## YRh2PtB (P4/mmm)
r2SCAN results
percentage change in lattice constant a for a volume change of 1%: 0.35
percentage change in lattice constant c for a volume change of 1%: 0.31

## CdZn4S2Te3 (Cm), neutral S vacancy (next to 4 Zn), 30-atom cell, from the pure elements
r²SCAN+D3(BJ) results
ΔEf: 3.47 eV

## Ca4LuO(BO3)3 (Cm)
r2SCAN results
remark: signs depend on the cell's orientation
electro-optic tensor element r62: -1.36 pm/V
electro-optic tensor element r21: -0.97 pm/V
electro-optic tensor element r33: 0.93 pm/V
electro-optic tensor element r11: 0.91 pm/V
electro-optic tensor element r42: -0.89 pm/V
electro-optic tensor element r31: 0.81 pm/V

## MgTe0.625Se0.375 (P63mc), random alloy
HSE06 results
bandgap calculated with spin–orbit coupling (SOC): 2.90 eV
calculated band gap bowing parameter: 1.66 eV

## AgMnO2 (C2/m), evaluated at temperature T = 600 K
r²SCAN+U results
a-axis lattice thermal conductivity: 4.0 W m⁻¹ K⁻¹
lattice thermal conductivity along [010]: 14 W m⁻¹ K⁻¹
lattice thermal conductivity along [001]: 12 W m⁻¹ K⁻¹

## Ba2CuScO4 (P4/mmm)
r2SCAN results
E_f: -2.80 eV/atom

## wurtz-stannite Ag2CdGeS4, temperature: 600, bands: hse06, carriers: electrons, doping: 19
perturbation theory (r²SCAN) results
ion-clamped dielectric constant passed to AMSET: 6.3

## Y4AsSe3 (I4/mmm)
r2SCAN results
reflectance dip wavelength: 530 nm
dip reflectance: 7 %

## BaCa2 (C2/m)
r2SCAN results
Drude plasma frequency: 1.55 eV
vF,rms: 2.76 ×10⁵ m/s
ρ0λ product: 63.3 ×10⁻¹⁶ Ω m²
minimum plasma frequency: 1.18 eV
ωp,max: 2.09 eV
ρλ along the most favorable axis: 39.6 ×10⁻¹⁶ Ω m²

## TiNbMo (I4mm)
r2SCAN results
Bader partial charge averaged over Ti sites: 0.98 e
Bader partial charge averaged over Nb sites: 0.03 e
Bader partial charge averaged over Mo sites: -1.01 e

## MgAgCl3 (R-3), (0001) in-plane biaxial strain of +3%
PBEsol+D3(BJ) results
mean atomic volume: 20.8 Å3/atom

## YCl3 (C2/m), holes
HSE06 with spin–orbit coupling results
peak thermoelectric power factor per relaxation time at 300 K: 7.6 ×10¹⁰ W/(m K² s)
peak thermoelectric power factor per relaxation time at 600 K: 15 ×10¹⁰ W/(m K² s)
peak thermoelectric power factor per relaxation time at 900 K: 19 ×10¹⁰ W/(m K² s)

## Fr2Li2CoO4 (P-1)
r²SCAN+U results
electron effective mass mn* (density of states): 18 mₑ
conduction band effective density of states Nc at 300 K: 2e+21 per cm³
energy distance to the next-lowest conduction band with the same spin orientation: 0.04 eV
effective mass (holes): 12 mₑ
hole DOS mass mdh: 12 mₑ
hole effective density of states (Nv) at 300 K: 9.8e+20 per cm³

## Au2Cl3 (Fdd2)
r²SCAN+rVV10 results
electron effective mass along the a axis: 4.7 mₑ
effective electron mass in the b direction: 5.6 mₑ
effective electron mass in the c direction: 8.0 mₑ

## H4CoO2Br2 (C2/m), neutral O interstitial, 27-atom cell
HSE06 results
remark: doubtful
calculated largest Eg near the Fermi energy: 3.891 eV

## CrPt5 (P4/mmm)
PET-OMat-S (machine-learned potential) results
bulk modulus B: 219 GPa

## LaPdAgSi2 (I-4m2)
r2SCAN results
dNN(Si–Si): 2.37 Å
minimum Ag–Si interatomic distance: 2.55 Å
minimum Pd–Si interatomic distance: 2.55 Å
minimum La–Si interatomic distance: 3.26 Å

## In4AsSe3 (I4/mmm), (112) facet
r²SCAN+rVV10 results
surface energy σ: 0.41 J/m²

## GdNpCl6 (C2)
r²SCAN+rVV10 results
Gd 5d PDOS per atom integrated over occupied states: 1.6
Gd 4f PDOS per atom integrated over occupied states: 7.1
VBM-referenced center of mass of the occupied Gd 4f partial DOS: -5.43 eV
Np 6d PDOS per atom integrated over occupied states: 1.6
Np 5f PDOS per atom integrated over occupied states: 4.2
VBM-referenced center of mass of the occupied Np 5f partial DOS: -0.20 eV

## Pt3Zn7 (C2/m)
r2SCAN results
CIELAB lightness L*: 82
CIELAB a* (+ red, − green): 5
b* value: 9
metric chroma C*ab: 10

## MgCe2Si2 (P4/mbm), neutral Ce vacancy, 30-atom cell, from the pure elements
PBEsol results
ΔEf: 3.23 eV

## Ca3CdO4 (Pmmm), -0.5% biaxial strain in the (001) plane
r²SCAN+D3(BJ)-ATM results
remark: without LO-TO splitting
highest-frequency Γ mode without LO–TO splitting: 472 cm^-1

## alpha-PbO2 (Pbcn), holes
r²SCAN with spin–orbit coupling results
remark: The undoped crystal's own electrons and holes change the coefficient by 10 μV/K or more up to 10²¹ per cm³ at 300 K, up to 10²¹ at 600 K and up to 10²¹ at 900 K, and the second set's often at heavier doping and lower temperature too. Those values, of which some even have their sign reversed, hang on the overlap, and on giving electrons and holes the same relaxation time. r2SCAN can close a real gap
peak thermoelectric power factor per relaxation time at 300 K: 17 ×10¹⁰ W/(m K² s)
peak thermoelectric power factor per relaxation time at 600 K: 8.5 ×10¹⁰ W/(m K² s)
peak thermoelectric power factor per relaxation time at 900 K: 0.48 ×10¹⁰ W/(m K² s)

## SrV4O8 (C2/m)
r²SCAN+U results
remark: the magnetic order is undecided
largest local moment: 1.43 μ_B
saturation magnetization: 0.39 T
energy advantage of parallel spin alignment over the best alternative arrangement: 0.0 meV per magnetic atom

## RbRh2F6 (Fd-3m)
PBEsol results
bulk modulus B: 46 GPa

## double perovskite Ca2CoTeO6
r²SCAN+U results
shear elastic modulus: 67.5 GPa
elastic modulus: 176 GPa
ν: 0.30
density: 5.11 g/cm3
bulk modulus: 147 GPa
universal anisotropy index A^U: 0.18

## LiVRhTl (F-43m)
PBEsol results
E_f: -0.06 eV/atom

## FeNi2Ir (P4/mmm)
r2SCAN results
R(450 nm): 64 %
R(550 nm): 67 %
R(633 nm): 66 %
R(650 nm): 66 %

## NiAu2GaO6 (C2/c)
r²SCAN+U results
b-axis hole effective mass: 1.3 mₑ
valence-band hole effective mass at an angle of 9° to a: 5.2 mₑ
hole effective mass at 9° from the normal to the ab plane: 7.8 mₑ

## Sc4Co3Ag (P4/mmm)
r2SCAN results
E_f: -0.31 eV/atom

## Mn3Cr3Sn2O16 (Cm)
r²SCAN+U results
saturation magnetization: 0.65 T

## Ca2NpO5 (C2/c)
r²SCAN+U results
mean Ca Bader volume: 12.5 Å3
mean Np Bader volume: 14.1 Å3
mean O Bader volume: 16.2 Å3